Task: estimate the r2SCAN+D3(BJ)-ATM result for C3H4I2O2 (P21/c, no. 14) (at 1.5 GPa).
Answer: m_e* 5.09 m_0

Q: What does DFT (r2SCAN) give for Ge1 O6 Si2 (C222, no. 21) (+0.8% biaxial strain in the (001) plane)?
A: The m_e* is 0.54 m_0.